Q: What does MACE-MPA-0 (machine-learned potential) give for hcp Al (space group P63/mmc)?
A: The volume of the conventional unit cell (2 atoms) is 32.92 Å³.

Task: estimate the OFR2 result for AgZnSbO$_{4}$ (space group I-4).
Answer: unit cell volume 221.1 Å³ and number of atoms in the cell 14

Q: What does r²SCAN give for intermetallic Ni$_{6}$Cu$_{5}$Zn (space group Immm)?
A: The unit cell volume (24 atoms) is 264.0 Å³.

Task: estimate the LDA result for GaAl2N2Sb (space group P21).
Answer: cell volume V (Z = 2) 173.9 Å³ and volume per atom 14.49 Å³